Simulation summary

Formula	Space group	Method	Remark	Net magnetic moment [μB per formula unit]
NaLiFe2F7	Imma	DFT (r2SCAN)	another spin order may be lower	0.52
Sr2PCl	R-3m	r²SCAN+rVV10	-	0.00
Bi2RuFeO6 (bismuth ruthenium iron oxide)	R3, #146	SCAN	another spin order may be lower	4.92
CoNiO2 (cobalt nickel oxide)	P2/m, #10	DFT (PBEsol)	-	0.00
Cu2CoI4	Fmm2	DFT-LDA	-	0.00
lithium indium double molybdate	C2/c, #15	DFT (PBEsol)	-	0.00
alpha-diarsenic tritelluride	C2/m, #12	optB86b-vdW	-	0.00
Li2VN2 (lithium vanadium nitride)	P42/nmc, #137	DFT (r2SCAN)	the magnetic order is undecided	0.00
CaBe2As2 (calcium beryllium arsenide)	P-3m1, #164	r²SCAN+rVV10	-	0.00
Cl1 Hf1 S1	Pmmn, #59	r²SCAN+rVV10	-	0.00
Cs4Rb2V2O7 (cesium rubidium vanadium oxide)	P21/c, #14	DFT (r2SCAN)	-	0.00
intermetallic LiPrPtSn	Pnnm, #58	DFT (r2SCAN)	4f moments left out	0.00